| crystal | symmetry | case | theory | remark | result | expt. |
|---|---|---|---|---|---|---|
| AgNCO | Cmcm, No. 63 | under biaxial strain of +1.6% in the (010) plane | LDA | doubtful: it relaxed to a cell whose proportions differ from the given one's by over 8% | E(ε) − E(0) 0.586 meV per atom; mean biaxial stress (tension positive) 0.649 GPa | - |
| NaNpVCl₆ | P-31c, No. 163 | - | r²SCAN+U+rVV10 | - | conduction-band density-of-states effective mass 20 mₑ; electron effective density of states (Nc) at 300 K 2.3e+21 cm^-3; gap to the next-higher conduction band in the same spin channel 0.00 eV; density of states effective mass of holes 25 mₑ; effective density of states for holes at T = 300 K 3.1e+21 cm^-3; energy separation to the next valence band of the same spin 0.00 eV | - |
| potassium dichromate | C2/c, No. 15 | - | r2SCAN | - | energy above the convex hull 0.0 meV per atom; cohesive energy 4.63 eV/atom; ρ 2.75 g/cc | K2Cr2O7 (P-1): cohesive energy = 4777.4 kJ/mol (298 K); K2Cr2O7 (lopezite, P-1): density = 2.68 g/cm³ |
| Cu₄MgTa₃O₁₂ | R3, No. 146 | temperature: 300, mass of: Mg, mass: 65.4 | Boltzmann equation in r²SCAN+U, with Mg's mass set to 65.4 | without scattering by spins | average lattice thermal conductivity at 300 K (BTE, r2SCAN+U) with the atomic mass of one element changed 4.51 W/m·K; phonon thermal conductivity κph in the best heat-conducting direction at 300 K with the mass of one atomic species altered (Boltzmann transport, r2SCAN with a Hubbard U correction) 4.65 W/m·K; r2SCAN+U BTE phonon thermal conductivity κph in the direction of poorest heat conduction at 300 K, with one element's atomic mass changed 4.45 W/m·K; ratio of κph in the most conductive direction to that in the least conductive at 300 K with one element assigned a different mass (BTE, r2SCAN with Hubbard U) 1.04; mean lattice thermal conductivity κl at 300 K with all elements monoisotopic and one assigned a different mass (Boltzmann transport, r2SCAN with a Hubbard U) 4.54 W/m·K; a-axis lattice thermal conductivity at 300 K (BTE, r2SCAN+U, atomic mass of one element modified) 4.45 W/m·K | - |
| YWN₃ | Pmc2₁, No. 26 | - | r2SCAN | - | electron–LO-phonon coupling constant αe 0.925; electron polaron stabilization energy 68 meV; polaron mass for electrons 0.75 mₑ; hole Fröhlich parameter αh 1.23; binding energy E_pol of a hole polaron 90 meV; hole polaron effective mass 1.5 mₑ | - |
| In2AlAs3 | I-4m2 | (001) surface, ending in half a plane of In over As and In, from the bulk band edges | HSE06 | - | surface electron affinity (EA) 3.7 eV | - |
| manganese(II) arsenate | P2₁/c, No. 14 | - | r²SCAN+U | - | Pugh ratio (K/G) 2.51; longitudinal speed of sound 5.32 km/s; shear wave velocity 2.71 km/s; mean sound velocity vm 3.04 km/s; T_Debye 384 K; minimum lattice thermal conductivity κ_min 1.1 W/m·K | - |
| ceria (CeO2) | - | iron incorporated on the cerium sublattice, optimal growth conditions for forming the defect | r²SCAN with HSE06 band edges | further charges may be stable | formation energy in the -2 charge state with the Fermi level at the valence band maximum 7.47 eV; formation energy in the -4 charge state with the Fermi level at the valence band maximum 15.16 eV | - |
| PdCoO₂(0001) [R-3m]/Nb₃Ge(110) [Pm-3n], lattice match 2 | - | - | r²SCAN+rVV10 | - | work per unit area to separate the interface into two free surfaces 5.86 J m-2; shortest distance across the interface 2.51 Å; ΔΦ (PdCoO₂ relative to Nb₃Ge) 0.838 eV | - |
| V₅Cr₆MoGe₄ | C2, No. 5 | - | r2SCAN | - | calculated VBM–CBM gap 0.0 eV | - |
| Cu₂ZnSiTe₂S₂ | C2, No. 5 | - | HSE06+SOC | - | intrinsic S at 900 K -517 μV/K | - |
| Cd₃ZnS₄ | P-43m, No. 215 | - | r²SCAN+rVV10 | - | V/N 23 Å^3/atom | - |
| W₂MoSe₆ | P-6m2, No. 187 | 1 GPa | r²SCAN+D3(BJ) | - | lattice parameter along the a axis 3.288 Å; lattice constant c 19.84 Å; ρ 8.378 g/cc; average nearest-neighbour interatomic distance 2.525 Å; shortest bond length from Mo to its first coordination sphere 2.521 Å; largest Mo–ligand distance in the first coordination shell 2.521 Å | - |
| ZrMoS₂SeTe | P1, No. 1 | - | rVV10 | doubtful: it relaxed to a cell whose proportions differ from the given one's by over 8% | V/N 23 Å^3/atom | - |
| LiY₂Si₂ | P4/mbm, No. 127 | - | r2SCAN | - | normalized volume derivative of the magnetic moment, (V/M)(dM/dV) 0.40; bulk modulus of elasticity 70.2 GPa | - |
| Mg13Ga16 | I-43m | - | r2SCAN | - | bare plasma frequency ωpl 3.82 eV; √⟨v_F²⟩ 5.47 ×10⁵ m/s; product of electrical resistivity ρ and carrier mean free path λ 20.5 ×10⁻¹⁶ Ω m² | - |
| LaAg₂Au₂ | Immm, No. 71 | - | HSEsol | - | DOS within ~0.4 eV of EF 0.359 states/eV per atom; maximum zone-centre vibrational frequency of the computational cell 195.7 cm-1 | - |
| KCdCO₃H | P-6m2, No. 187 | - | PBEsol | - | ΔEf -1.2 eV/atom | - |
| HfPoS | P3m1, No. 156 | - | r²SCAN+rVV10 | - | hafnium 5d density of states at the Fermi energy per eV per hafnium atom 0.53; polonium 6p density of states at the Fermi energy per eV per polonium atom 0.11; sulfur 3p density of states at the Fermi energy per eV per sulfur atom 0.12 | - |
| La₂Cu₂O₂TeSe | P4mm, No. 99 | - | r2SCAN | - | energy above the convex hull 9 meV per atom; cohesive energy 5.41 eV/atom; ρ 6.92 g/cc; ΔHf (incl. SOC) -2.146 eV/atom | - |
| La12Ni5Bi | Immm | - | r2SCAN | - | lanthanum 5d density of states at the Fermi energy per eV per lanthanum atom 0.93; lanthanum 4f density of states at the Fermi energy per eV per lanthanum atom 0.099; nickel 3d density of states at the Fermi energy per eV per nickel atom 0.24; bismuth 6s density of states at the Fermi energy per eV per bismuth atom 0.025; bismuth 6p density of states at the Fermi energy per eV per bismuth atom 0.27 | - |
| film of MgF₂(100) [P4₂/mnm] on CuAlO₂(11-20) [R-3m] | - | - | r²SCAN+rVV10 with HSE06 band edges | - | valence band step from CuAlO₂ to MgF₂ -5.07 eV; conduction band step from CuAlO₂ to MgF₂ 1.07 eV | - |
| Sr2NiRh3Sn4 | P-4m2 | - | r2SCAN | - | strontium 4d density of states at the Fermi energy per eV per strontium atom 0.46; nickel 3d density of states at the Fermi energy per eV per nickel atom 0.87; rhodium 4d density of states at the Fermi energy per eV per rhodium atom 0.74; tin 5s density of states at the Fermi energy per eV per tin atom 0.063; tin 5p density of states at the Fermi energy per eV per tin atom 0.50 | - |
| orthorhombic germanium monosulfide | Pnma, No. 62 | [010], [001] shear strain component = +5.4% | HLE16 | - | average electron effective mass 0.40 mₑ | - |
| Mg₅CdS₂Se₄ | P1, No. 1 | - | PBEsol | - | V/N 25 Å^3/atom | - |
| Hf₈MoPt₂ | C2/m, No. 12 | - | r2SCAN | - | N(EF) including spin-orbit coupling 0.58 per eV per atom | - |
| Ti₂Rh | I4/mmm, No. 139 | - | r2SCAN | - | average Bader volume of Rh 21.0 Å³ | - |
| Y₂CoSnO₆ | P2₁/c, No. 14 | - | HSE06+D3 | - | ΔEf -2.8 eV/atom | - |
| LiC₂ | P6/mmm, No. 191 | - | r2SCAN | - | net magnetic moment μ 0.0 μ_B/atom | - |
| Y₃Co₂Ag | P4/mmm, No. 123 | - | r2SCAN | - | yttrium 4d density of states at the Fermi energy per eV per yttrium atom 0.51; cobalt 3d density of states at the Fermi energy per eV per cobalt atom 0.20; silver 4d density of states at the Fermi energy per eV per silver atom 0.047 | - |
| lithium monoarsenide | P2₁/c, No. 14 | electrons in the conduction band | HSE06+SOC | - | maximum power factor divided by relaxation time at 300 K 8.4 ×10¹⁰ W/(m K² s); maximum power factor divided by relaxation time at 600 K 22 ×10¹⁰ W/(m K² s); maximum power factor divided by relaxation time at 900 K 37 ×10¹⁰ W/(m K² s) | - |
| Ba3TaP3O | Pnma | (001) surface | r²SCAN+rVV10 | - | surface energy 0.5 J m-2 | - |